First-principles data

Formula, Symmetry, Method, Result
orthorhombic Na2ZnO2, Ibam, DFT (LDA), unit cell volume (Z = 4) 251.7 Å³
pyrochlore Nd2Zr2O7, -, DFT-PBEsol, unit cell volume 1206 Å³; number of atoms in the cell 88; volume per atom 13.71 Å³
trigonal CsK2ScP2O8, P-3m1, DFT-HSE06, unit cell volume 209.2 Å³; number of formula units Z 1
beta-Ge3N4, P63/m, "MACE-MPA-0 (a learned potential that was trained on PBE), at its own relaxed structure and not DFT's", unit cell volume (Z = 2) 177.2 Å³; volume per atom 12.66 Å³
diamond cubic Si, Fd-3m, DFT-PBEsol, unit cell volume 160.4 Å³; number of atoms in the cell 8; volume per atom 20.05 Å³
cubic Na3NbO4, I-43m, DFT-r2SCAN, unit cell volume (64 atoms) 771.2 Å³
orthorhombic TaAg, Cmme, DFT-PBEsol, unit cell volume 136.8 Å³; number of formula units Z 4
rhombohedral Sn3MgSe2Te2, R3m, DFT-r2SCAN, "unit cell volume (hexagonal axes, 24 atoms) 687.6 Å³"
trigonal Cd5HgS5Te, P3m1, MS0, unit cell volume (Z = 1) 325.5 Å³
rhombohedral Pb3MgS3Se, R3m, PET-MAD-S 1.6 (machine-learned potential), "unit cell volume (hexagonal axes, 24 atoms) 601.0 Å³; volume per atom 25.04 Å³"
monoclinic YScO2(O2), Cm, DFT-r2SCAN, unit cell volume (12 atoms) 140.8 Å³; volume per atom 11.73 Å³
rhombohedral KBiSeTe, R3m, DFT (LDA), "unit cell volume (hexagonal axes, Z = 3) 383.2 Å³; volume per atom 31.93 Å³"
Sc2AgMg, Cmcm, MACE-MPA-0 (machine-learned potential), unit cell volume (Z = 4) 344.8 Å³
icosahedral boron arsenide (B6As), -, PET-OMat-S (machine-learned potential), "unit cell volume (hexagonal axes, Z = 6) 390.9 Å³"
wurtzite LiBr, -, PET-MAD-S 1.6 (machine-learned potential), unit cell volume (4 atoms) 99.77 Å³
C15 ZrCr2, -, DFT-PBEsol, unit cell volume 350.4 Å³; number of formula units Z 8